Calculated properties

According to DFT (r2SCAN), Er3Au3Sb4 [I-43d] (remark: 4f levels left out) has an energy above the convex hull of 0.0 meV atom⁻¹, a mass per unit volume of 11.04 g cm⁻³ and a DFT+SOC formation energy of -0.895 eV per atom.